Calculated properties

DFT-r2SCAN predicts that Hf2Ta4C5 (R-3m) has a unit cell volume (hexagonal axes, 33 atoms) of 406.2 Å³.
DFT-r2SCAN predicts that Ba2TaOS3 (Immm) has a conventional cell volume (14 atoms) of 322.1 Å³ and a volume per atom of 23.01 Å³.
MS0 gives ZrNb3C3 (R3m) a unit cell volume (hexagonal axes, Z = 3) of 271.4 Å³.
r2SCAN+rVV10 gives C12H15BN2 (P21/m) a unit-cell volume of 531.0 Å³ and a number of atoms in the cell of 60.